First-principles data

1. BeAl3As3Se [Pmn21], (110) surface: DFT (r2SCAN) surface energy γ 0.63 J/m²
2. triclinic Al<sub>3</sub>GaO<sub>6</sub> [P-1], v<sub>Al</sub> center, site 2i at 0.32 0.08 0.68: hybrid DFT (HSE06) (remark: further charges may be stable) emission FWHM at 300 K for electron capture in charge state -2 0.78 eV
3. tetragonal AlGeMn<sub>2</sub> [I4mm]: PET-OMat-S (machine-learned potential) volume 13.7 Å^3/atom
4. BeCd4S5 [I-4]: DFT-PBEsol K<sub>0</sub> 67 GPa
5. amorphous hafnium silicon oxynitride (Hf<sub>0.8</sub>Si<sub>0.2</sub>O<sub>0.839</sub>N<sub>0.774</sub>): r²SCAN+rVV10 (remark: a learned potential made the glass) optical dielectric constant 5.45, static relative permittivity 22.2
6. orthorhombic Au<sub>4</sub>Ca<sub>2</sub>Sr [Immm]: DFT (r2SCAN) DOS at E<sub>F</sub> with SOC 0.41 per eV per atom
7. C13H17ClN2O [P-1]: r²SCAN+rVV10 E<sub>hull</sub> 158 meV per atom, E<sub>coh</sub> 4.70 eV/atom, crystal density 1.39 g/cm³
8. trigonal Cl<sub>6</sub>MgZr [P-31c]: r²SCAN+rVV10 η of the EFG at Cl 0.70, absolute value of eQV_zz/h at the chlorine nucleus 10.1 MHz, frequency of the uppermost Cl NQR line 5.44 MHz
9. RbSbB2O6 [Pmn21]: r²SCAN shifted to the HSE06 gap refractive index along the a axis at 589 nm 1.67, index of refraction along b at a wavelength of 589 nm 1.63, index of refraction for c-polarized light (589 nm) 1.67
10. MgPtSn [Pnma]: hybrid DFT (HSE06) computed energy band gap 0.00 eV
11. triclinic C<sub>14</sub>H<sub>16</sub>N<sub>6</sub>NiO<sub>4</sub>S<sub>2</sub> [P-1]: r²SCAN+rVV10 effective mass of electrons 4.10 m₀
12. rhombohedral Mo<sub>3</sub>S<sub>4</sub> [R-3], at 3 GPa: DFT (r2SCAN) dilatation ΔV/V -3.643 %